Computed values

Crystal  Space group  Case  Theory  Remark  Result
CuAl3O6  Pna21  -  r2SCAN  -  enthalpy of formation -2.58 eV atom⁻¹
EuRh3Ge7  R-3c  -  r2SCAN  -  resistivity–mean free path product along the worst axis 64.0 ×10⁻¹⁶ Ω m²
P-6m2 NbN(10-10) on P21/m HfSe3(001)  -  -  r²SCAN+rVV10  this method failed a lab check: work of separation  interfacial work of separation 0.38 J/m^2
Al3VO4Cl4  Fmm2  constrained to the Sc3VO4Cl4 lattice  LDA+U  -  maximum local spin moment 1.974 μ_B
Ru2Co4NiPtAl8  I4/mmm  -  r2SCAN  -  volume 12.3 Å³ per atom
Mg3Ag4Al  R-3m  -  r2SCAN  -  L* value 84; a* coordinate in CIELAB color space -2; b* coordinate in CIELAB colour space -10; C* 10
amorphous La2Hf2O7  -  interstitial Ag, mean over sites  HSE06  this method failed its lab check; a learned potential made the glass  (+/2+) defect level above the top of the valence band 0.86 eV; (+/2+) defect level below the bottom of the conduction band 4.48 eV; (0/+) defect level above the top of the valence band 4.18 eV; (0/+) defect level below the bottom of the conduction band 1.16 eV
ThTe3  P2_1/m  -  r²SCAN and r²SCAN+rVV10  -  high-frequency relative permittivity 9.73; ε_0 − ε_∞ 3.37; refractive index n 3.12; birefringence δ 1.121; reflectance R (hν < E_g) 0.265; electronic polarizability α_e 25.4 Å³ per formula unit
Ca2Mn3O8  C2/m  (110) surface plane  r2SCAN  -  E_surf 1.16 J/m^2
Ta3Sn  Pm-3n  -  PBEsol  -  enthalpy of formation -0.08 eV atom⁻¹
Ti3Rh5/H-terminated diamond(110)  -  -  r2SCAN  -  interfacial energy σ 1.27 J/m^2
Na6Ge2Se7  C2/c  -  r²SCAN+rVV10  -  Bader partial charge averaged over Na sites 0.86 e; Bader partial charge averaged over Ge sites 1.05 e; Bader partial charge averaged over Se sites -1.03 e
La3Ta2N6  I4/mmm  -  r2SCAN  -  enthalpy of formation -1.64 eV atom⁻¹
NiTi6N7  P21/m  double counting: fixed, bands: pbesol, kelvin: 600  PBEsol+DMFT at 600 K with a fixed double counting  -  smaller of the magnetic-ion shares of the valence and conduction band edge states in DMFT, taken as 0 when no gap exists or a wide band sets it 0.00 %
Na4In3AsS8  R-3m  -  HSE06  -  computed band gap in the presence of spin-orbit coupling 2.17 eV
3R-MoS2  R3m  +3.6% shear strain between [1-100] and [0001]  PET-OMat-S+D3(BJ) (machine-learned potential)  -  lowest optical-branch frequency at the BZ center (negative for an imaginary mode) 282.7 cm⁻¹